Calculated properties

Sc6Te2Se (#12) by r²SCAN → elastic stiffness constant C44 54.5 GPa, elastic stiffness constant C55 41.6 GPa, elastic stiffness constant C66 65.5 GPa, elastic stiffness constant C15 -8.5 GPa, elastic stiffness constant C25 -2.2 GPa, elastic stiffness constant C35 8.5 GPa